| Formula | Symmetry | Functional | Result |
|---|---|---|---|
| Sc6Ni16Ge7 | Fm-3m | r2SCAN+rVV10 | density 7.47 g/cm³; energy above competing phases -27 meV/atom; cohesive energy 5.18 eV/atom; states at Fermi level 0.65 per eV per atom |
| CdIn2Se2S2 | P-42m | r2SCAN+rVV10 | energy of formation -0.73 eV/atom |